First-principles data

Ba1 S6 Sn2 Zn1 (C2/c) | r2SCAN+rVV10 | conduction-band effective mass at 6° from the a axis: 0.30 m0 | conduction-band effective mass at 6° from the normal to the (001) plane: 0.43 m0 | effective mass of electrons along the crystallographic b axis: 0.63 m0
Ga1 Se3 Si1 (P-31m) | r2SCAN+rVV10 | effective mass of electrons in the (001) plane: 0.24 m0 | electron mass parallel to the c-axis: 0.33 m0